compound	theory	remark	κ_AF(300 K) [W/(m·K)]	thermal diffusivity α at room temperature [mm²/s]
a-Ge28Te45S17Se10	r²SCAN+rVV10	a learned potential made the glass; this method failed its lab check; its conductivities tend to be low	0.128	0.105
amorphous 37.9Al2O3–48.3HfO2–13.8SiO2 (mol%)	r²SCAN+rVV10	a learned potential made the glass; this method failed its lab check; its conductivities tend to be low	0.932	0.375